Computed values

Crystal	Symmetry	Method	Calculated band gap [eV]
V8N	#136	r2SCAN	0.00
GdTe2	P4/nmm	HSE06	0.00
Al2NiMn	#123	PBEsol+DMFT	0.00
ZrHf2N4	#63	GW (G0W0 from HSE06)	0.90